DFT results

Q: What does r2SCAN+rVV10 give for melt-quenched amorphous (ZnO)0.73(SiO2)0.27 (remark: a learned potential made the glass)?
A: The mean Born charge (O) is -1.86 e, the mean Born charge (Si) is 3.17 e and the mean Born charge (Zn) is 2.07 e.

Q: What does r2SCAN+rVV10 give for melt-quenched amorphous Si19Sb27Se54 (remark: a learned potential made the glass)?
A: The mean Born charge (Sb) is 1.27 e, the mean Born charge (Se) is -1.48 e and the mean Born charge (Si) is 2.32 e.

Task: estimate the r2SCAN+rVV10 result for melt-quenched amorphous (Al2O3)0.515(MgO)0.485 (remark: a learned potential made the glass).
Answer: mean Born charge (Al) 2.66 e, mean Born charge (Mg) 2.00 e and mean Born charge (O) -1.83 e

Q: What does r2SCAN+rVV10 give for melt-quenched amorphous (In2O3)0.301(SnO2)0.529(Al2O3)0.169 (remark: a learned potential made the glass)?
A: The mean Born charge (Al) is 2.89 e, the mean Born charge (In) is 3.30 e, the mean Born charge (O) is -2.06 e and the mean Born charge (Sn) is 3.99 e.

Q: What does r2SCAN+rVV10 give for melt-quenched amorphous (SiO2)0.684(Al2O3)0.237(B2O3)0.079 (remark: a learned potential made the glass)?
A: The mean Born charge (Al) is 2.67 e, the mean Born charge (B) is 2.17 e, the mean Born charge (O) is -1.63 e and the mean Born charge (Si) is 3.17 e.

Q: What does r2SCAN+rVV10 give for melt-quenched amorphous (Al2O3)0.289(Ta2O5)0.273(HfO2)0.438 (remark: a learned potential made the glass)?
A: The mean Born charge (Al) is 3.07 e, the mean Born charge (Hf) is 5.01 e, the mean Born charge (O) is -2.25 e and the mean Born charge (Ta) is 5.52 e.

Q: What does r2SCAN+rVV10 give for melt-quenched amorphous (HfO2)0.734(Nb2O5)0.127(Y2O3)0.076(La2O3)0.063 (remark: a learned potential made the glass)?
A: The mean Born charge (Hf) is 5.04 e, the mean Born charge (La) is 4.39 e, the mean Born charge (Nb) is 5.66 e, the mean Born charge (O) is -2.49 e and the mean Born charge (Y) is 4.02 e.

Q: What does r2SCAN+rVV10 give for melt-quenched amorphous (Ta2O5)0.342(HfO2)0.658 (remark: a learned potential made the glass)?
A: The mean Born charge (Hf) is 5.20 e, the mean Born charge (O) is -2.49 e and the mean Born charge (Ta) is 6.02 e.

Q: What does r2SCAN+rVV10 give for melt-quenched amorphous Si0.56Ba0.34B0.1O1.073N0.358 (remark: a learned potential made the glass)?
A: The mean Born charge (B) is 1.80 e, the mean Born charge (Ba) is 2.65 e, the mean Born charge (N) is -2.15 e, the mean Born charge (O) is -1.88 e and the mean Born charge (Si) is 3.05 e.

Q: What does r2SCAN+rVV10 give for melt-quenched amorphous Si0.66La0.34O1.198N0.421 (remark: a learned potential made the glass)?
A: The mean Born charge (La) is 4.01 e, the mean Born charge (N) is -2.38 e, the mean Born charge (O) is -2.05 e and the mean Born charge (Si) is 3.18 e.

Task: estimate the r2SCAN+rVV10 result for amorphous Hf50Ti33W17 oxide (remark: a learned potential made the glass).
Answer: mean Born charge (Hf) 5.22 e, mean Born charge (O) -2.40 e, mean Born charge (Ti) 4.91 e and mean Born charge (W) 5.73 e

Task: estimate the r2SCAN+rVV10 result for amorphous Hf40Zr40Ba20 oxide (remark: a learned potential made the glass).
Answer: mean Born charge (Ba) 2.85 e, mean Born charge (Hf) 4.82 e, mean Born charge (O) -2.46 e and mean Born charge (Zr) 4.87 e

Q: What does r2SCAN+rVV10 give for amorphous In59Hf30Sn11 oxide (remark: a learned potential made the glass)?
A: The mean Born charge (Hf) is 4.86 e, the mean Born charge (In) is 3.35 e, the mean Born charge (O) is -2.27 e and the mean Born charge (Sn) is 4.04 e.

Q: What does r2SCAN+rVV10 give for melt-quenched amorphous (In2O3)0.235(ZnO)0.42(HfO2)0.346 (remark: a learned potential made the glass)?
A: The mean Born charge (Hf) is 4.87 e, the mean Born charge (In) is 3.31 e, the mean Born charge (O) is -2.29 e and the mean Born charge (Zn) is 2.17 e.

Q: What does r2SCAN+rVV10 give for melt-quenched amorphous (ZnO)0.79(GeO2)0.21 (remark: a learned potential made the glass)?
A: The mean Born charge (Ge) is 3.30 e, the mean Born charge (O) is -1.94 e and the mean Born charge (Zn) is 2.09 e.

Q: What does r2SCAN+rVV10 give for melt-quenched amorphous Si0.85Ca0.15O0.705N0.763 (remark: a learned potential made the glass)?
A: The mean Born charge (Ca) is 2.44 e, the mean Born charge (N) is -2.27 e, the mean Born charge (O) is -1.92 e and the mean Born charge (Si) is 3.19 e.

Q: What does r2SCAN+rVV10 give for melt-quenched amorphous Ge32S68 (remark: a learned potential made the glass)?
A: The mean Born charge (Ge) is 2.45 e and the mean Born charge (S) is -1.15 e.

Q: What does r2SCAN+rVV10 give for melt-quenched amorphous (SiO2)0.571(BaO)0.33(B2O3)0.099 (remark: a learned potential made the glass)?
A: The mean Born charge (B) is 2.12 e, the mean Born charge (Ba) is 2.60 e, the mean Born charge (O) is -1.73 e and the mean Born charge (Si) is 3.12 e.

Task: estimate the r2SCAN+rVV10 result for amorphous Hf48Al40Zr12 oxide (remark: a learned potential made the glass).
Answer: mean Born charge (Al) 3.03 e, mean Born charge (Hf) 4.83 e, mean Born charge (O) -2.28 e and mean Born charge (Zr) 4.93 e

Task: estimate the r2SCAN+rVV10 result for melt-quenched amorphous Si0.36Al0.35Hf0.29O1.327N0.332 (remark: a learned potential made the glass).
Answer: mean Born charge (Al) 2.86 e, mean Born charge (Hf) 4.52 e, mean Born charge (N) -2.38 e, mean Born charge (O) -2.04 e and mean Born charge (Si) 3.31 e

Q: What does r2SCAN+rVV10 give for melt-quenched amorphous (HfO2)0.71(Nb2O5)0.29 (remark: a learned potential made the glass)?
A: The mean Born charge (Hf) is 5.28 e, the mean Born charge (Nb) is 5.99 e and the mean Born charge (O) is -2.51 e.

Task: estimate the r2SCAN+rVV10 result for melt-quenched amorphous Si0.67B0.19Al0.14O0.565N0.847 (remark: a learned potential made the glass).
Answer: mean Born charge (Al) 2.80 e, mean Born charge (B) 2.00 e, mean Born charge (N) -2.20 e, mean Born charge (O) -1.87 e and mean Born charge (Si) 3.20 e

Task: estimate the r2SCAN+rVV10 result for melt-quenched amorphous (SnO2)0.66(WO3)0.18(GeO2)0.16 (remark: a learned potential made the glass).
Answer: mean Born charge (Ge) 3.64 e, mean Born charge (O) -1.95 e, mean Born charge (Sn) 4.16 e and mean Born charge (W) 5.36 e

Q: What does r2SCAN+rVV10 give for melt-quenched amorphous Si35N33H21C11 (2.658 g/cm3) (remark: a learned potential made the glass)?
A: The mean Born charge (C) is -1.84 e, the mean Born charge (H) is -0.02 e, the mean Born charge (N) is -2.51 e and the mean Born charge (Si) is 2.96 e.

Q: What does r2SCAN+rVV10 give for amorphous Hf53La38Zr9 oxide (remark: a learned potential made the glass)?
A: The mean Born charge (Hf) is 4.82 e, the mean Born charge (La) is 4.24 e, the mean Born charge (O) is -2.56 e and the mean Born charge (Zr) is 4.95 e.

Task: estimate the r2SCAN+rVV10 result for melt-quenched amorphous (SiO2)0.891(B2O3)0.036(ZnO)0.073 (remark: a learned potential made the glass; the cells have voids).
Answer: mean Born charge (B) 2.18 e, mean Born charge (O) -1.62 e, mean Born charge (Si) 3.23 e and mean Born charge (Zn) 1.85 e

Q: What does r2SCAN+rVV10 give for melt-quenched amorphous In8Te20Se72 (remark: a learned potential made the glass)?
A: The mean Born charge (In) is 3.04 e, the mean Born charge (Se) is -0.71 e and the mean Born charge (Te) is 1.35 e.